First-principles data

BeK4PAs in R3m was studied in DFT (PBE), where its conventional cell volume (hexagonal axes) equals 712.9 Å³, its number of atoms in the cell equals 21 and its volume per atom equals 33.95 Å³. In3Pd2Hf3 in P-62m was studied in PET-MAD-S 1.6 (machine-learned potential), where its conventional cell volume equals 159.0 Å³ and its number of formula units Z equals 1. Within HSE06 hybrid DFT, tetragonal chalcocite (Cu2S) is found to have a conventional cell volume (Z = 4) of 181.3 Å³ and a volume per atom of 15.11 Å³. Within r2SCAN meta-GGA, SnRb2F6 in Fm-3m is found to have a conventional cell volume (Z = 4) of 659.5 Å³. Within r2SCAN meta-GGA, rock-salt SnSe is found to have a conventional cell volume (8 atoms) of 218.1 Å³. Within SevenNet-l3i5 (machine-learned potential), CrW3O12 in I4mm is found to have a conventional cell volume (32 atoms) of 449.5 Å³ and a volume per atom of 14.05 Å³. Within HSE06 hybrid DFT, ZrKO3 in C2/m is found to have a conventional cell volume of 289.1 Å³, a number of formula units Z of 4 and a volume per atom of 14.46 Å³. Within r2SCAN meta-GGA, Zr2PuBa3O9 in P-3m1 is found to have a conventional cell volume (15 atoms) of 234.0 Å³. Within RPBE, MnSO4 in Cmcm is found to have a conventional cell volume (Z = 4) of 319.9 Å³. WZrN2 in R-3m was studied in PET-OMat-S (machine-learned potential), where its conventional cell volume (hexagonal axes) equals 133.0 Å³, its number of formula units Z equals 3 and its volume per atom equals 11.08 Å³. Al2Ca3Si3S12 in Ia-3d was studied in r2SCAN meta-GGA, where its conventional cell volume (Z = 8) equals 3237 Å³ and its volume per atom equals 20.23 Å³. Within r2SCAN+D3(BJ), ordered W0.5Mo0.5S2 in Pmmn is found to have a conventional cell volume of 215.0 Å³, a number of atoms in the cell of 12 and a volume per atom of 17.92 Å³.